film of cubic GeTe(110) on BaSiO3(001)
functional: r2SCAN+rVV10 with HSE06 band edges
VBO (film − the substrate): 3.70 eV
CBO (film − the substrate): -2.48 eV

film of AgAlSe2(103) on hexagonal MoTe2(0001), fit 2
functional: r2SCAN+rVV10 with HSE06 band edges
VBO (film − the substrate): -1.06 eV
CBO (film − the substrate): 0.0455 eV

film of TiCoSb(110) on B2O3(01-11)
functional: r2SCAN+rVV10 with HSE06 band edges
VBO (film − the substrate): 4.21 eV
CBO (film − the substrate): -2.91 eV

film of Te(10-10) on Y2O3(110)
functional: r2SCAN+rVV10 with HSE06 band edges
VBO (film − the substrate): 2.40 eV
CBO (film − the substrate): -2.87 eV

P21/m Bi2In4S9(001) on F-43m ZnS(100), fit 2
functional: r2SCAN+rVV10 with HSE06 band edges
VBO (film − the substrate): -0.591 eV
CBO (film − the substrate): -1.69 eV

film of rhombohedral MoS2(0001) on ε-GaSe(0001)
functional: r2SCAN+rVV10 with HSE06 band edges
VBO (film − the substrate): -0.327 eV
CBO (film − the substrate): -0.697 eV

film of ZnO(11-20) on ZrS3(001)
functional: r2SCAN+rVV10 with HSE06 band edges
VBO (film − the substrate): 0.253 eV
CBO (film − the substrate): 0.808 eV

film of CuAlTe2(110) on InAs(110)
functional: r2SCAN+rVV10 with HSE06 band edges
VBO (film − the substrate): -0.07 eV

film of SrN2O6(110) on CdZnTe2(100) [zincblende (110)]
functional: r2SCAN+rVV10 with HSE06 band edges
VBO (film − the substrate): -3.92 eV
CBO (film − the substrate): 0.33 eV

F-43m SiGe(110) on R-3 BiI3(01-12)
functional: r2SCAN+rVV10 with HSE06 band edges
VBO (film − the substrate): 1.46 eV

film of tetragonal PbTiO3(100) on cubic ZnS(110)
functional: r2SCAN+rVV10 with HSE06 band edges
VBO (film − the substrate): -0.213 eV
CBO (film − the substrate): -0.759 eV

film of CaMnO3(010) on NaNO3(10-11)
functional: r2SCAN+rVV10 with HSE06 band edges
VBO (film − the substrate): 0.45 eV
CBO (film − the substrate): -2.77 eV

film of K2Te(110) on CuGaS2(101)
functional: r2SCAN+rVV10 with HSE06 band edges
VBO (film − the substrate): -1.03 eV
CBO (film − the substrate): -0.434 eV

P-3m1 Ag2BaS2(0001) on P-3m1 HfS2(0001)
functional: r2SCAN+rVV10 with HSE06 band edges
VBO (film − the substrate): 0.98 eV
CBO (film − the substrate): 1.12 eV

film of FeGa3(111) on hexagonal BN(0001)
functional: r2SCAN+rVV10 with HSE06 band edges
VBO (film − the substrate): 2.29 eV
CBO (film − the substrate): -2.30 eV

P63/m Si3N4(0001) on Fm-3m CeO2(111)
functional: r2SCAN+rVV10 with HSE06 band edges
VBO (film − the substrate): 1.92 eV
CBO (film − the substrate): 4.23 eV